Simulation summary

- Tm4RhIn [F-43m]: r2SCAN square root of the per-axis mean-square displacement (MSD) of Tm at 298 K 0.092 Å, square root of the per-axis mean-square displacement (MSD) of Rh at 298 K 0.096 Å, square root of the per-axis mean-square displacement (MSD) of In at 298 K 0.091 Å
- Cr3RbS3 [P63/m]: r2SCAN square root of the per-axis mean-square displacement (MSD) of Rb at 298 K 0.156 Å, square root of the per-axis mean-square displacement (MSD) of Cr at 298 K 0.101 Å, square root of the per-axis mean-square displacement (MSD) of S at 298 K 0.106 Å
- F6PtZn [R-3]: r2SCAN square root of the per-axis mean-square displacement (MSD) of Zn at 298 K 0.095 Å, square root of the per-axis mean-square displacement (MSD) of Pt at 298 K 0.082 Å, square root of the per-axis mean-square displacement (MSD) of F at 298 K 0.115 Å
- AlB3O7Sr [Cmme]: r2SCAN square root of the per-axis mean-square displacement (MSD) of Sr at 298 K 0.070 Å, square root of the per-axis mean-square displacement (MSD) of Al at 298 K 0.057 Å, square root of the per-axis mean-square displacement (MSD) of B at 298 K 0.058 Å, square root of the per-axis mean-square displacement (MSD) of O at 298 K 0.060 Å
- KBaB5O9 [P21/c]: r2SCAN square root of the per-axis mean-square displacement (MSD) of K at 298 K 0.124 Å, square root of the per-axis mean-square displacement (MSD) of Ba at 298 K 0.097 Å, square root of the per-axis mean-square displacement (MSD) of B at 298 K 0.090 Å, square root of the per-axis mean-square displacement (MSD) of O at 298 K 0.104 Å
- Ga2PdYb [Cmcm]: r2SCAN square root of the per-axis mean-square displacement (MSD) of Yb at 298 K 0.096 Å, square root of the per-axis mean-square displacement (MSD) of Pd at 298 K 0.094 Å, square root of the per-axis mean-square displacement (MSD) of Ga at 298 K 0.098 Å
- Br2Zn [I41/acd]: r2SCAN+rVV10 square root of the per-axis mean-square displacement (MSD) of Zn at 298 K 0.156 Å, square root of the per-axis mean-square displacement (MSD) of Br at 298 K 0.162 Å
- Ge5Y3 [Fdd2]: r2SCAN square root of the per-axis mean-square displacement (MSD) of Y at 298 K 0.080 Å, square root of the per-axis mean-square displacement (MSD) of Ge at 298 K 0.099 Å
- Y2Ni2O7 [Fd-3m]: r2SCAN+U square root of the per-axis mean-square displacement (MSD) of Y at 298 K 0.070 Å, square root of the per-axis mean-square displacement (MSD) of Ni at 298 K 0.049 Å, square root of the per-axis mean-square displacement (MSD) of O at 298 K 0.067 Å
- 2H-AsIn: r2SCAN+rVV10 square root of the per-axis mean-square displacement (MSD) of In at 298 K 0.112 Å, square root of the per-axis mean-square displacement (MSD) of As at 298 K 0.103 Å
- TaSbO5 [C2/c]: r2SCAN square root of the per-axis mean-square displacement (MSD) of Ta at 298 K 0.062 Å, square root of the per-axis mean-square displacement (MSD) of Sb at 298 K 0.049 Å, square root of the per-axis mean-square displacement (MSD) of O at 298 K 0.083 Å
- laurionite-type BaHIO: r2SCAN+rVV10 square root of the per-axis mean-square displacement (MSD) of Ba at 298 K 0.133 Å, square root of the per-axis mean-square displacement (MSD) of O at 298 K 0.137 Å, square root of the per-axis mean-square displacement (MSD) of H at 298 K 0.235 Å, square root of the per-axis mean-square displacement (MSD) of I at 298 K 0.144 Å
- Ca3CuRhO6 [C2/c]: r2SCAN square root of the per-axis mean-square displacement (MSD) of Ca at 298 K 0.081 Å, square root of the per-axis mean-square displacement (MSD) of Cu at 298 K 0.078 Å, square root of the per-axis mean-square displacement (MSD) of Rh at 298 K 0.059 Å, square root of the per-axis mean-square displacement (MSD) of O at 298 K 0.088 Å
- O6PdScSr2 [P21/c]: r2SCAN square root of the per-axis mean-square displacement (MSD) of Sr at 298 K 0.089 Å, square root of the per-axis mean-square displacement (MSD) of Pd at 298 K 0.052 Å, square root of the per-axis mean-square displacement (MSD) of Sc at 298 K 0.065 Å, square root of the per-axis mean-square displacement (MSD) of O at 298 K 0.092 Å
- ordered Hg0.5Zn0.5Se [I-42d]: r2SCAN+rVV10 square root of the per-axis mean-square displacement (MSD) of Hg at 298 K 0.174 Å, square root of the per-axis mean-square displacement (MSD) of Zn at 298 K 0.129 Å, square root of the per-axis mean-square displacement (MSD) of Se at 298 K 0.121 Å